thallous dihydrogen phosphate (No. 2) by r2SCAN → electron DOS effective mass 1.6 m_e, effective DOS N<sub>c</sub> (T = 300 K) 5.2e+19 cm⁻³, energy separation to the next conduction band 0.04 eV, hole effective mass 2.6 m_e, m*<sub>DOS</sub>,h 3.8 m_e, valence-band effective DOS at 300 K 1.9e+20 cm⁻³
YCaB<sub>2</sub>O<sub>6</sub> (No. 148), lattice parameters set to BaYB<sub>2</sub>O<sub>6</sub> values by HSE06 → lowest optical-branch frequency at the BZ center (negative for an imaginary mode) -79.71 cm^-1